Calculated properties

At the DFT-HSE06 level, scheelite-type BaWO4 in I41/a shows a κ_L along the highest-κ_L direction (HSE06, 300 K) of 2.21 W/m·K.